Calculated properties

HfMoSe3Te (P3m1, no. 156) by r2SCAN+rVV10 -> lowest ω_opt(Γ) (< 0 if imaginary) 18.95 1/cm
Y2In3Ga3N8 (P3m1, no. 156) by r²SCAN -> lowest ω_opt(Γ) (< 0 if imaginary) 29.77 1/cm
Au3Cu5 (Cmmm, no. 65), +2.4% biaxial strain parallel to (001) by r²SCAN -> lowest ω_opt(Γ) (< 0 if imaginary) 65.03 1/cm
Mg2SeTe (P3m1, no. 156), under 6 GPa pressure by PET-OMAD-S (machine-learned potential) -> lowest ω_opt(Γ) (< 0 if imaginary) 24.96 1/cm
YAsV2O8 (I-4m2, no. 119) by DFT-LDA -> lowest ω_opt(Γ) (< 0 if imaginary) -176.5 1/cm
AlB4P3As2 (R3m), at 3 GPa by PET-OMAD-S (machine-learned potential) -> lowest ω_opt(Γ) (< 0 if imaginary) 80.58 1/cm
BaOCl (C2/m, no. 12) by HSE06+D3 -> lowest ω_opt(Γ) (< 0 if imaginary) 70.62 1/cm
InAl2GaBAs5 (Cm, no. 8), +3% biaxial strain parallel to (001) by GGA-PBEsol -> lowest ω_opt(Γ) (< 0 if imaginary) 53.37 1/cm
RbK2TlBr4 (P2/m, no. 10) by r²SCAN -> lowest ω_opt(Γ) (< 0 if imaginary) 30.17 1/cm, average high-frequency dielectric constant 2.833, orientationally averaged refractive index in the long-wavelength limit 1.683
ε-InSe (P-6m2) by DFT-LDA -> lowest ω_opt(Γ) (< 0 if imaginary) 18.05 1/cm
CrCu2Pd (P4/mmm, no. 123) by MACE-MPA-0 (machine-learned potential) -> lowest ω_opt(Γ) (< 0 if imaginary) 135.6 1/cm
NaCdIrH6 (F-43m, no. 216) by GGA-PBEsol -> lowest ω_opt(Γ) (< 0 if imaginary) 68.82 1/cm
ScGe (Cmcm), +1.6% biaxial strain in the (001) plane, other dimensions held by GGA-PBEsol -> lowest ω_opt(Γ) (< 0 if imaginary) 108.0 1/cm
WGeSi (C2/m, no. 12) by SevenNet-l3i5 (machine-learned potential) -> lowest ω_opt(Γ) (< 0 if imaginary) 102.1 1/cm
Ir3Au (R-3m, no. 166), biaxially strained by +2% in the (0001) plane, cell otherwise fixed by r²SCAN -> lowest ω_opt(Γ) (< 0 if imaginary) 55.79 1/cm
NaCa2PO (P4/mmm, no. 123) by SOGGA -> lowest ω_opt(Γ) (< 0 if imaginary) 91.14 1/cm